Calculated properties

Within r2SCAN meta-GGA, Lu3In5O12 (Ia-3d) is found to have a unit cell volume (160 atoms) of 2141 Å³.
NbRuIrCo (Pmmm, No. 47) was studied in HSE06 hybrid DFT, where its unit cell volume (Z = 1) equals 54.16 Å³ and its volume per atom equals 13.54 Å³.
double perovskite Sr2DySbO6 was studied in r2SCAN meta-GGA, where its unit cell volume (Z = 2) equals 281.2 Å³.
Sc6AsSe5 (C2/m, No. 12) was studied in r2SCAN meta-GGA, where its unit cell volume equals 491.8 Å³, its number of atoms in the cell equals 24 and its volume per atom equals 20.49 Å³.
In4Se3S (Cm, No. 8) was studied in r²SCAN+D3(BJ), where its unit cell volume equals 921.3 Å³, its number of formula units Z equals 4 and its volume per atom equals 28.79 Å³.
Within PET-OMat-S (machine-learned potential), ZrWSi4 (Amm2, No. 38) is found to have a unit cell volume (12 atoms) of 184.8 Å³ and a volume per atom of 15.40 Å³.
Lu3CuS3Te2 (P-62m) was studied in DFT-LDA, where its unit cell volume (Z = 1) equals 304.9 Å³ and its volume per atom equals 33.88 Å³.
TiS2 (P4_2/mnm, No. 136) was studied in r2SCAN meta-GGA, where its unit cell volume (6 atoms) equals 117.8 Å³.
Within DFT (PBEsol), PtCuAl3 (P3m1, No. 156) is found to have a unit cell volume of 76.75 Å³ and a number of atoms in the cell of 5.
ordered In0.25Al0.75As0.875Sb0.125 (P3m1, No. 156) was studied in SCAN+rVV10, where its unit cell volume equals 394.8 Å³ and its number of atoms in the cell equals 16.
Within r²SCAN+U, NaCo3O6 (Cm, No. 8) is found to have a unit cell volume of 228.8 Å³ and a number of atoms in the cell of 20.
Within PET-OMat-S (machine-learned potential), rock salt NbC is found to have a unit cell volume (Z = 4) of 91.40 Å³ and a volume per atom of 11.43 Å³.